First-principles data

As2Ca2Mg2O (space group I4/mmm) by r2SCAN meta-GGA → electric field gradient Vzz at Ca -0.64 ×10²¹ V/m², ηQ(Ca) 0.00, absolute value of the nuclear quadrupole coupling constant of calcium 0.631 MHz, position of the highest-frequency peak in the calcium NQR spectrum 0.135 MHz, electric field gradient Vzz at Mg -1.81 ×10²¹ V/m², ηQ(Mg) 0.11